First-principles data

Formula; Symmetry; Theory; Remark; Result
Hf3N4; R-3m; r2SCAN; -; first-neighbor distance r(Hf–N) 2.03 Å
TiZnInGa; Pmmm; r2SCAN; -; "Vzz at the Ti nucleus 0.40 ×10²¹ V/m²; η of the EFG at Ti 0.24; magnitude of CQ(Ti) 2.37 MHz; highest zero-field quadrupole resonance frequency of the Ti nuclei 0.504 MHz; Vzz at the Zn nucleus 4.26 ×10²¹ V/m²; η of the EFG at Zn 0.24"
HfZr₄VN₆; P3m1; r2SCAN; "not the ground state; doubtful"; average volume per atom 11.4 A^3/atom
ZrNbCu₂Ge₄; P4mm; r2SCAN; -; "reflectivity at 450 nm 53 %; reflectivity at 550 nm 54 %; reflectivity at 633 nm 59 %; reflectivity at 650 nm 60 %"